Computed values

formula & symmetry & method & remark & cell volume V (Z = 1) [Å³] & volume per atom [Å³] \\
\hline
CuFeOSe & P3m1, #156 & PBE & not the ground state & 62.80 & 15.70 \\